DFT results

## trigonal BiPoF (P3m1)
HSE06 results
calculated smallest direct gap: 0.87 eV

## tetragonal Cs2LiAlF6 (cesium lithium aluminum fluoride) (P4/mmm)
HSE06 results
calculated smallest direct gap: 8.96 eV

## orthorhombic NaCdF3 (sodium cadmium fluoride) (Pnma)
HSE06 results
calculated smallest direct gap: 5.34 eV

## RbGeBr3 (Imma)
r²SCAN+rVV10 results
calculated smallest direct gap: 0.69 eV

## BeGa2SiP4 (I-42m)
HSE06 results
calculated smallest direct gap: 2.06 eV

## AsO2Cl3 (C2/c)
r²SCAN+D4 results
calculated smallest direct gap: 2.99 eV

## tetragonal Mn4TiO6 (manganese titanium oxide) (I-4)
r²SCAN+U results
calculated smallest direct gap: 2.23 eV

## Cs2TeI6 (Fm-3m)
r2SCAN results
calculated smallest direct gap: 1.90 eV